DFT results

Task: estimate the r²SCAN+rVV10 result for Pd (001) on a CaO (001) substrate.
Answer: metal–substrate distance 2.48 Å